r2SCAN+rVV10 gives C₁₀H₁₆CuIN₄S₂ in C2/c, no. 15 a C 2p PDOS per atom integrated over occupied states of 2.7, an occupied C 2p band centre relative to the VBM of -6.47 eV, a S 3p PDOS per atom integrated over occupied states of 4.5, an occupied S 3p band centre relative to the VBM of -2.96 eV, an I 5p PDOS per atom integrated over occupied states of 5.6 and an occupied I 5p band centre relative to the VBM of -1.72 eV.
DFT (r2SCAN) predicts that ScRuRhGa in F-43m has a Ga 4s PDOS per atom integrated over occupied states of 1.1, a gallium 4s band centre (filled states only, Fermi level at zero) of -6.88 eV, a Ga 4p PDOS per atom integrated over occupied states of 2.2 and a gallium 4p band centre (filled states only, Fermi level at zero) of -3.15 eV.